Formula, Symmetry, Method, Result
Ni₅Pd, P-6m2, r2SCAN meta-GGA, theoretical density 9.650 g/cm³; average nearest-neighbor distance ⟨dNN⟩ 2.454 Å; cell length a 2.550 Å; c-axis length 12.22 Å; mean distance d_avg of the 12 nearest atoms from the Pd site 2.605 Å
Lu3Pt4, R-3, r2SCAN meta-GGA, theoretical density 16.04 g/cm³; energy above the lowest-energy combination of other phases -5 meV per atom; cohesive energy Ec 6.43 eV atom⁻¹; density of states at the Fermi level 0.33 per eV per atom